DFT results

Formula  Space group  Method  Remark  Result
Cd4RbP2Sb  R-3m  DFT (r2SCAN)  -  cell volume (hexagonal axes, Z = 3) 661.2 Å³; volume per atom 27.55 Å³
CuCaSeF  P4/nmm  DFT (r2SCAN)  -  cell volume 130.6 Å³; number of atoms in the cell 8
Ni5ZrSc4  P4/mmm  DFT (PBEsol)  -  cell volume 153.9 Å³; number of formula units Z 1
K2NiF5  P212121  r2SCAN+U  -  cell volume 455.7 Å³; number of formula units Z 4; volume per atom 14.24 Å³
Co12ErTmP7  P-6  DFT (PBE)  -  cell volume (21 atoms) 249.5 Å³
MnP-type ZrTe  Pnma  r2SCAN+rVV10  -  cell volume (Z = 4) 195.8 Å³
Cu4Au2Pt  Cmmm  DFT (PBEsol)  -  cell volume 195.0 Å³; number of atoms in the cell 14
MnSc2Ge2  P4/mbm  DFT (PBEsol)  not the ground state  cell volume (10 atoms) 170.1 Å³
Hg3MgSeTe3  Cm  DFT (PBEsol)  -  cell volume 523.8 Å³; number of formula units Z 2; volume per atom 32.74 Å³
Ga5NiU  P4/mmm  DFT (r2SCAN)  -  cell volume (Z = 1) 120.9 Å³
PtCo  P2_1/m  EAM (force field)  -  cell volume 50.66 Å³; number of atoms in the cell 4
zinc-blende GaSb  F-43m  TM  -  cell volume (8 atoms) 229.3 Å³
CaDyV2O6  P-1  r2SCAN+U  -  cell volume (Z = 2) 219.8 Å³
Rh8IrRuV2  C2/m  SevenNet-0 (machine-learned potential)  -  cell volume 337.7 Å³; number of formula units Z 2
VRaS3  Cmc2_1  DFT (r2SCAN)  -  cell volume (Z = 4) 486.4 Å³; volume per atom 24.32 Å³
SnPbBa2Se3S  Pm  DFT (PBEsol)  -  cell volume (8 atoms) 245.3 Å³; volume per atom 30.66 Å³